First-principles data

At the PBEsol level, Ca$_2$ScTaO$_6$ (space group Fm$\bar{3}$m, No. 225) shows a cell volume V (40 atoms) of 508.9 Å³.

According to PBEsol, ordered Na$_{0.5}$Li$_{0.5}$NbO$_3$ (space group R32, No. 155) has a cell volume V (hexagonal axes, 30 atoms) of 336.8 Å³.

According to rigid-ion Morse (force field), B-type Sc$_2$O$_3$ (space group C2/m, No. 12) has a cell volume V of 347.5 Å³, a number of atoms in the cell of 30 and a volume per atom of 11.58 Å³.

According to PBEsol, TiWRuAl (space group F-43m) has a cell volume V of 236.6 Å³ and a number of formula units Z of 4.